Be15Al4O21 [Cm] (gap: HSE06, wavelength: 150, thickness: 500) was studied in r2SCAN with independent particles and HSE06's gap, at 150 nm, where its refractive index at 150 nm, if that lies below the direct gap equals 1.91 and its birefringence at 150 nm, if that lies below the direct gap equals 0.018.